## CuZrP$_2$ [No. 129]
BLYP results
density of states within about 0.2 eV of the Fermi energy: 0.331 states/eV per atom

## Ti$_6$SiSn$_2$ [No. 189]
r2SCAN+SOC results
density of states within about 0.2 eV of the Fermi energy: 0.507 states/eV per atom

## MnCoAlB$_2$ (010) surface [No. 38], 7.2 Å film
DFT (r2SCAN) results
density of states within about 0.2 eV of the Fermi energy: 0.349 states/eV per atom
spin polarization near E$_F$: -10.56 %
largest atomic spin magnetic moment: 3.482 μ_B

## Al$_5$N$_2$Sb$_3$ [No. 8]
WC results
density of states within about 0.2 eV of the Fermi energy: 0.231 states/eV per atom

## TaMoRu3Co3 [P-4m2, tetragonal], applied [100]–[001] shear of +1.5%
DFT (LDA) results
density of states within about 0.2 eV of the Fermi energy: 0.918 states/eV per atom
energy relative to the unstrained structure: 1.886 meV per atom
shearing stress (τ): 3.115 GPa

## V2AlC MAX phase [P63/mmc]
optB88-vdW results
density of states within about 0.2 eV of the Fermi energy: 0.589 states/eV per atom

## ZrAsSe [Immm]
hybrid DFT (HSE06) results
density of states within about 0.2 eV of the Fermi energy: 0.122 states/eV per atom

## SrIrGe3 [I4mm], on the lattice of SrNiGe3
DFT-PBEsol results
density of states within about 0.2 eV of the Fermi energy: 0.321 states/eV per atom
direction-averaged ω$_p$: 4.264 eV
unscreened plasma energy in the basal plane: 3.938 eV
c-axis unscreened plasma energy: 4.851 eV
orientation-averaged ρλ product: 18.59 10⁻¹⁶ Ω m²
resistivity–mean free path product in the basal plane: 22.31 10⁻¹⁶ Ω m²

## HfTaSeTe$_3$ [No. 6]
DFT-PBEsol results
density of states within about 0.2 eV of the Fermi energy: 0.470 states/eV per atom

## Ta$_5$Pd$_2$ [No. 139]
MS1 results
density of states within about 0.2 eV of the Fermi energy: 0.821 states/eV per atom

## Ti$_2$ZrRuN$_4$ [No. 187], at 3 GPa
DFT-PBEsol results
density of states within about 0.2 eV of the Fermi energy: 0.650 states/eV per atom

## HgBi$_2$ (10$\bar{1}$1) surface [No. 164], 9.4 Å film
hybrid DFT (HSE06) results
density of states within about 0.2 eV of the Fermi energy: 0.213 states/eV per atom

## TiRhCu (110) surface [No. 107], 6.7 Å film
DFT (r2SCAN) results
density of states within about 0.2 eV of the Fermi energy: 0.759 states/eV per atom

## PtAuBi$_3$ [No. 11]
GAM results
remark: doubtful: it relaxed to a cell whose proportions differ from the given one's by over 8%
density of states within about 0.2 eV of the Fermi energy: 0.449 states/eV per atom

## cobalt mononitride [No. 216], at 6 GPa
MN12-L results
density of states within about 0.2 eV of the Fermi energy: 0.750 states/eV per atom
Fermi velocity averaged over the Fermi surface: 4.658 10⁵ m/s

## La$_3$Ti$_2$N$_6$ (101) surface [No. 139], 7.7 Å film
HISS results
density of states within about 0.2 eV of the Fermi energy: 0.099 states/eV per atom